Simulation summary

crystal, symmetry, functional, remark, result
HgMgSe2, P3m1, PET-OMAD-S (machine-learned potential), -, conventional cell volume (8 atoms) 219.9 Å³
rhombohedral CdHgSeTe, R3m, MACE-MPA-0 (machine-learned potential), -, unit cell volume (hexagonal axes) 403.1 Å³; number of formula units Z 3; volume per atom 33.59 Å³
monoclinic Zn3HgS4, Cm, DFT-PBE, -, cell volume (16 atoms) 348.2 Å³
Kr, P63/mmc, r²SCAN+D4, -, unit-cell volume (2 atoms) 92.09 Å³
B2O3-I, -, DFT-r2SCAN, -, cell volume (Z = 3) 137.4 Å³; volume per atom 9.160 Å³
BaCdBiBr, R-3m, r²SCAN+SOC, -, cell volume (hexagonal axes) 871.9 Å³; number of formula units Z 6; volume per atom 36.33 Å³
rhombohedral Sn3Ge3C2, R3m, DFT-PBEsol, -, unit-cell volume (hexagonal axes) 503.2 Å³; number of formula units Z 3
tetragonal AuRhFe, P4/nmm, DFT-r2SCAN, doubtful: it relaxed to a cell whose proportions differ from the given one's by over 8%, cell volume V (6 atoms) 89.43 Å³
rhombohedral SrGeH6, R-3m, r²SCAN+rVV10, -, cell volume V (hexagonal axes) 242.9 Å³; number of formula units Z 3
Ti4Zn3Hg, I4/mmm, BEEF-vdW, -, unit cell volume 267.7 Å³; number of formula units Z 2
monoclinic MgBa4, C2/m, DFT-r2SCAN, -, conventional cell volume 1162 Å³; number of atoms in the cell 20
tetragonal TaCo2Ge, I4/mmm, DFT-r2SCAN, -, unit cell volume 206.7 Å³; number of atoms in the cell 16; volume per atom 12.92 Å³
tetragonal Fe2Ba2OSe2F2, I4/mmm, DFT-r2SCAN, -, cell volume V 343.8 Å³; number of formula units Z 2
trigonal Al2Cd2Se5, P-3m1, HSE06+D3, -, unit cell volume 220.5 Å³; number of atoms in the cell 9
CsPbI3, Cmcm, BEEF-vdW, -, cell volume (Z = 4) 1007 Å³
rhombohedral CaBa4Te5, R-3m, r²SCAN+D3(BJ), -, cell volume V (hexagonal axes) 1224 Å³; number of formula units Z 3